Simulation summary

| formula | symmetry | method | result |
|---|---|---|---|
| BaBe₂N₂ | I4/mcm | r²SCAN | cell volume V 268.8 Å³; number of atoms in the cell 20; volume per atom 13.44 Å³ |
| BaPb₃S₄ | R3m | r²SCAN+rVV10 | conventional cell volume (hexagonal axes) 682.1 Å³; number of atoms in the cell 24 |
| W2Ru5Co | Amm2 | HSE | cell volume (16 atoms) 214.7 Å³ |
| Ti6CuGe | Pm-3 | r²SCAN | conventional cell volume 125.0 Å³; number of formula units Z 1; volume per atom 15.62 Å³ |
| RbCuFeF₇ | C2 | r²SCAN+U | unit cell volume 1189 Å³; number of formula units Z 8 |
| ordered In₀.₅Ga₀.₅N | Pmn2₁ | PET-OMat-S+D3(BJ) (machine-learned potential) | unit cell volume 107.9 Å³; number of atoms in the cell 8 |
| Fe₁₁O₁₆ | Imma | r²SCAN+U | conventional cell volume (Z = 4) 1191 Å³ |
| Hf₉HgPb₂ | P4/mmm | r²SCAN | cell volume 260.8 Å³; number of formula units Z 1; volume per atom 21.73 Å³ |